First-principles data

crystal; symmetry; case; method; remark; result
magnesium boronitride; P6_3/m; at a temperature of 600 K; r²SCAN; -; "cubic anharmonicity of the forces at classical thermal amplitudes as a percentage of the harmonic term 18; 100 × τ_4ph⁻¹/τ_total⁻¹ for heat-carrying modes 9; percentage of κ_lat carried by phonon coherences 10"
La-Y-Mg compound LaY3Mg4; P4/mmm; -; r²SCAN; -; "volume scaling exponent of the magnetic moment 1.50; bulk modulus of elasticity 40.0 GPa"
Ca-Sc-Pt compound CaSc3Pt4; P4/mmm; -; r²SCAN; -; "average atomic basin volume of calcium from Bader analysis 11.6 Å³; average atomic basin volume of scandium from Bader analysis 10.3 Å³; average atomic basin volume of platinum from Bader analysis 26.1 Å³"
froodite (PdBi2); -; -; r²SCAN; -; DOS(EF) (with SOC) 0.38 per eV per atom
silicon monoselenide; Cmc2_1; -; r2SCAN with spin–orbit coupling; The undoped crystal's own electrons and holes change the coefficient by 10 μV/K or more up to 10¹⁸ per cm³ at 600 K and up to 10¹⁹ at 900 K, and the second set's often at heavier doping and lower temperature too. Those values, of which some even have their sign reversed, hang on the gap, and on giving electrons and holes the same relaxation time. r2SCAN usually makes a gap too narrow. HSE06 gives these bands a gap of 1.01 eV; "S (undoped, 300 K) -412 μV K⁻¹; S (undoped, 600 K) -194 μV K⁻¹; S (undoped, 900 K) -135 μV K⁻¹"
Ag-Au-Ga compound Ag5Au6Ga; Immm; -; r²SCAN; -; bulk resistivity times mean free path along the axis where the product is largest 11.4 ×10⁻¹⁶ Ω m²
Mo6Co5Si7 (molybdenum cobalt silicide); C2/m; (010) surface, NSP calculation; r²SCAN; -; specific surface energy 2.48 J/m^2
RbPtSi (rubidium platinum silicide); Cmce; -; r²SCAN; -; "distance between the nearest platinum and silicon atoms 2.26 angstrom; distance between the nearest rubidium and silicon atoms 3.67 angstrom"